Computed values

According to HSE06 with r2SCAN's spin-orbit shift, a MoS2/Cu2WS4 heterobilayer has a calculated lower sheet's gap of 2.485 eV and a calculated upper sheet's gap of 2.074 eV. According to HSE06 with r2SCAN's spin-orbit shift, a MoxW1−xSe2 (x = 0.75)/PtTeS heterobilayer has a calculated lower sheet's gap of 1.23 eV and a calculated upper sheet's gap of 1.78 eV.